DFT results

At the r²SCAN level, Lu₂TiO₅ [C2/c] shows a volume of the unit cell (32 atoms) of 401.3 Å³ and a volume per atom of 12.54 Å³. At the PET-OMat-S (machine-learned potential) level, Ti₆WO₁₂ [R3̄] shows a volume of the unit cell (hexagonal axes, 57 atoms) of 608.7 Å³ and a volume per atom of 10.68 Å³. According to HSEsol, RbSn₂Br₅ [I4/mcm] has a volume of the unit cell of 1022 Å³ and a number of formula units Z of 4. According to r²SCAN+rVV10, Ni2TiTcO6 [R-3] has a volume of the unit cell (hexagonal axes, Z = 6) of 603.6 Å³. According to r²SCAN+D3(BJ), AlLuO₃ [P6̄m2] has a volume of the unit cell (Z = 1) of 69.49 Å³. At the r²SCAN level, Rb₂ZnHfO₄ [I4̄] shows a volume of the unit cell of 293.4 Å³ and a number of atoms in the cell of 16. According to r²SCAN, KTlRe₂O₈ [P1] has a volume of the unit cell (Z = 2) of 429.1 Å³. According to rev-vdW-DF2, Na2AuAs [Cmcm] has a volume of the unit cell (Z = 4) of 359.8 Å³. At the BEEF-vdW level, magnesium phosphide [P3̄m1] shows a volume of the unit cell (Z = 1) of 98.25 Å³. At the PBE level, Rb₂K₂SeS₄ [Cmm2] shows a volume of the unit cell (Z = 2) of 602.8 Å³. According to r²SCAN, MnRhIrSi [F4̄3m] has a volume of the unit cell of 212.4 Å³ and a number of atoms in the cell of 16. At the EAM (force field) level, TiCoPt₂Al₂ [Amm2] (remark: doubtful: it relaxed to a cell whose proportions differ from the given one's by over 8%) shows a volume of the unit cell (Z = 2) of 178.8 Å³. According to r²SCAN, CaZn13 [Fm-3c] has a volume of the unit cell of 1739 Å³ and a number of formula units Z of 8. At the rev-vdW-DF2 level, LiPb₂Sn [Fm3̄m] shows a volume of the unit cell of 465.3 Å³ and a number of formula units Z of 4. At the PET-OMat-S (machine-learned potential) level, MgScIn₆ [P4/mmm] shows a volume of the unit cell of 193.8 Å³ and a number of formula units Z of 1. According to r²SCAN, NdCrB₄ [Pbam] has a volume of the unit cell (24 atoms) of 253.0 Å³.